Simulation summary

r²SCAN+rVV10, from the optical spectrum predicts that CuTiS$_{2}$ in R3m, #160 has a plasma frequency ω$_{p}$ of the free electrons of 3.71 eV.
r²SCAN+rVV10, from the optical spectrum predicts that PbBiTe in P3m1, #156 has a plasma frequency ω$_{p}$ of the free electrons of 9.86 eV.
PBEsol, from the optical spectrum gives Th$_{2}$SbTe$_{5}$ in Amm2, #38 (wavelength: 800, thickness: 10) a plasma frequency ω$_{p}$ of the free electrons of 4.80 eV.
r²SCAN, from the optical spectrum gives Y$_{2}$TlGe$_{2}$ in P4/mbm, #127 (wavelength: 390, thickness: 10) a plasma frequency ω$_{p}$ of the free electrons of 3.90 eV.
r²SCAN, from the optical spectrum predicts that Rh$_{5}$CdZnIn$_{37}$ in P1, #1 has a plasma frequency ω$_{p}$ of the free electrons of 2.49 eV.
r²SCAN+rVV10, from the optical spectrum predicts that BeTi$_{2}$N$_{3}$ in P6$_{3}$mc, #186 has a plasma frequency ω$_{p}$ of the free electrons of 3.85 eV.
PBEsol, from the optical spectrum predicts that Ca$_{2}$Pt$_{2}$Al in C2/c, #15 (wavelength: 633, thickness: 10) has a plasma frequency ω$_{p}$ of the free electrons of 2.65 eV.
r²SCAN, from the optical spectrum predicts that MoCoB in Pnma, #62 has a plasma frequency ω$_{p}$ of the free electrons of 2.02 eV.